At the r2SCAN level, tetragonal Mg2Rh4AlGe (P4/mmm, tetragonal) shows an a-axis resistivity at 300 K of 3.6 μΩ cm and a resistivity parallel to c at 300 K of 4.0 μΩ cm. At the r2SCAN level, rhombohedral LuHCl (R-3m, rhombohedral) shows an a-axis resistivity at 300 K of 63 μΩ cm and a resistivity parallel to c at 300 K of 3700 μΩ cm.